Simulation summary

Ca₂Rh₄InSb₃ (space group C222), bismuth on the antimony site (4-fold site), on 1 of 9 sublattice sites by DFT-PBEsol → energy of substitution 0.78 eV
RbK₂BiI₆ (space group R3), strontium on the potassium site (site 1 of 2), on 1 of 8 sublattice sites by PET-OMat-S+D3(BJ) (machine-learned potential) → energy of substitution -1.29 eV
ScNi2AsO6 (space group R3), Cd substituting for Sc, 1 in 4 by DFT-PBEsol → energy of substitution 6.49 eV
ordered Hf₀.₅Zr₀.₅S₁.₇₅Te₀.₂₅ (space group Pm), chlorine on the sulfur site (site 3 of 7), on 1 of 14 sublattice sites by DFT (LDA) (remark: doubtful: it includes the strain energy of another functional's geometry) → energy of substitution -0.37 eV
chalcopyrite CuGaS₂ (space group I4̄2d), selenium on the sulfur site, on 1 of 16 sublattice sites by DFT-HSE06 (remark: doubtful: it includes the strain energy of another functional's geometry) → energy of substitution 0.22 eV
Rb₂NaCrCl₆ (space group Fm3̄m), vanadium on the chromium site, on 1 of 4 sublattice sites by DFT-r2SCAN (remark: doubtful: it includes the strain energy of another functional's geometry) → energy of substitution -0.24 eV
RuAl₃ (space group P4₂/mnm), boron on the aluminum site (9-fold site), on 1 of 24 sublattice sites by DFT-HSE06 (remark: doubtful: it includes the strain energy of another functional's geometry) → energy of substitution 2.51 eV
Mg₃Y₃PdGa₂ (space group P31m), calcium on the yttrium site, on 1 of 9 sublattice sites by r2SCAN+D3(BJ)-ATM → energy of substitution 0.76 eV
TiTaCo2Al4 (space group P4mm), V substituting for Ta, 1 in 4 by r2SCAN+rVV10 → energy of substitution 0.18 eV
Lu2Ge2O7 (space group C2/m), S substituting for O (site 3 of 3), 1 in 21 by WC (remark: doubtful: it includes the strain energy of another functional's geometry) → energy of substitution 2.85 eV
φ-AgIn₂ (space group I4/mcm), cobalt on the indium site, on 1 of 16 sublattice sites by DFT-HSE06 → energy of substitution 2.08 eV
Ge₂Si (space group Pmm2), aluminum on the silicon site (site 1 of 4), on 1 of 16 sublattice sites by r2SCAN+rVV10 → energy of substitution 0.35 eV
2H-WS₂ (space group P6₃/mmc), ruthenium on the tungsten site, on 1 of 8 sublattice sites by rev-vdW-DF2 (remark: doubtful) → energy of substitution 3.01 eV
Ga₅AlP₄As₂ (space group Pm), silicon on the phosphorus site (site 1 of 4), on 1 of 8 sublattice sites by PET-OMAD-S+D3(BJ) (machine-learned potential) → energy of substitution 1.51 eV
AgInGeS₄ (space group I4̄), phosphorus on the sulfur site, on 1 of 20 sublattice sites by DFT-HSE06 → energy of substitution 1.85 eV
phenacite-type Ge₃N₄, manganese on the germanium site, on 1 of 18 sublattice sites by MACE-MPA-0 (machine-learned potential) → energy of substitution 0.98 eV
ZrMn₆GaGe₅ (space group P6̄m2), silicon on the germanium site (site 4 of 4), on 1 of 15 sublattice sites by BEEF-vdW (remark: doubtful: it includes the strain energy of another functional's geometry) → energy of substitution -0.16 eV
Tl2Pb2Se3 (space group P-1), Bi substituting for Pb, 1 in 8 by PET-OMat-S (machine-learned potential) → energy of substitution 0.57 eV
LiAlTe2 (space group I-42d), Cd substituting for Al, 1 in 16 by DFT-PBEsol → energy of substitution 1.38 eV
Sc₄IrPt₂Zn (space group R3̄m), zirconium on the scandium site (8-fold site), on 1 of 16 sublattice sites by optPBE-vdW → energy of substitution 0.56 eV
rock-salt MnN (space group Fm-3m), Ag substituting for Mn, 1 in 16 by DFT-HSE06 (remark: not the ground state) → energy of substitution 3.48 eV
Zr₃GaN₂ (space group P6₃/mmc), lead on the gallium site, on 1 of 6 sublattice sites by MACE-MPA-0 (machine-learned potential) → energy of substitution 0.73 eV
In7P2As4Sb (space group Cm), Si substituting for In (site 7 of 7), 1 in 21 by DFT-PBEsol (remark: doubtful) → energy of substitution 0.95 eV
RbCuC₂ (space group P4₂/mmc), nitrogen on the carbon site, on 1 of 16 sublattice sites by DFT-HSE06 (remark: doubtful: it includes the strain energy of another functional's geometry) → energy of substitution -0.37 eV
B-type Sc2O3 (space group C2/m), Na substituting for Sc (site 3 of 3), 1 in 12 by DFT-r2SCAN → energy of substitution 9.14 eV
MgSiO₃ perovskite, iron on the magnesium site, on 1 of 8 sublattice sites by DFT-r2SCAN → energy of substitution 3.97 eV
MgSc₂SnO₆ (space group R3), zinc on the magnesium site, on 1 of 4 sublattice sites by DFT-PBEsol → energy of substitution 2.87 eV
CaRh₂Si₂ (space group I4/mmm), gallium on the silicon site, on 1 of 10 sublattice sites by optB88-vdW (remark: doubtful: it includes the strain energy of another functional's geometry) → energy of substitution 0.43 eV
Sr₄HgPb₂ (space group R3̄m), scandium on the strontium site (7-fold site), on 1 of 16 sublattice sites by MACE-MPA-0 (machine-learned potential) → energy of substitution 1.22 eV
Ti2Ge (space group I4/mcm), In substituting for Ge, 1 in 8 by DFT-HSE06 → energy of substitution 2.45 eV
TaMn₄Rh (space group F4̄3m), chromium on the manganese site, on 1 of 16 sublattice sites by MS2 (remark: doubtful: it includes the strain energy of another functional's geometry) → energy of substitution 0.07 eV
B2 CoGa (space group Pm-3m), Na substituting for Co, 1 in 16 by PET-OMat-S (machine-learned potential) → energy of substitution 2.34 eV